Calculated properties

revTPSS gives alpha-KHF2 [I4/mcm] a unit cell volume of 225.8 Å³ and a number of formula units Z of 4.
r²SCAN+rVV10 predicts that K2 Po4 Ra1 Sn1 [I4̄2m] has a unit-cell volume (Z = 2) of 640.8 Å³.
PET-MAD-S 1.6+D3(BJ) (machine-learned potential) gives Cd6 S3 Se2 Te1 [Cm] a unit cell volume (Z = 2) of 660.1 Å³ and a volume per atom of 27.51 Å³.
DFT-PBEsol predicts that the scandium indium gallium phosphide ScIn₃Ga₂P₆ [Cm] has a volume of the conventional unit cell of 565.8 Å³ and a number of formula units Z of 2.